DFT results

formula & space group & theory & result \\
\hline
Si3(NH3)Cl11N & R3 & r2SCAN+D4 & cell volume (hexagonal axes) 1553 Å³; number of formula units Z 3 \\
TiVCSi & P$\bar{3}$m1, no. 164 & r2SCAN & cell volume (8 atoms) 96.02 Å³; volume per atom 12.00 Å³ \\
C$_{14}$H$_{10}$B$_2$Cl$_4$O$_4$ & P$\bar{1}$, no. 2 & r2SCAN+D3(BJ) & cell volume 404.0 Å³; number of formula units Z 1 \\
TaNbC2 & C2/m & PET-OMAD-S (machine-learned potential) & cell volume 263.8 Å³; number of formula units Z 6 \\